| Compound | Space group | System | Method | Result |
|---|---|---|---|---|
| Zn4AuCu | P4/mmm | on the lattice of Pd4AuCu | PBEsol | ρλ figure of merit for c-axis transport 9.570 10⁻¹⁶ Ω m² |
| OsLaGe3 | #107 | - | PBEsol | ρλ figure of merit for c-axis transport 13.11 10⁻¹⁶ Ω m² |
| LaAg2As2 | #164 | with the lattice vectors of Mg2LaAs2 | r2SCAN | ρλ figure of merit for c-axis transport 17.54 10⁻¹⁶ Ω m² |
| Zn3Au2Nb | #123 | - | r2SCAN | ρλ figure of merit for c-axis transport 10.33 10⁻¹⁶ Ω m² |
| CuPtMg4 | #97 | - | PBEsol | ρλ figure of merit for c-axis transport 16.97 10⁻¹⁶ Ω m²; ν_VRH 0.319 |
| InRhIrTa | #119 | with the lattice vectors of ZrIrRhIn | r2SCAN | ρλ figure of merit for c-axis transport 13.68 10⁻¹⁶ Ω m² |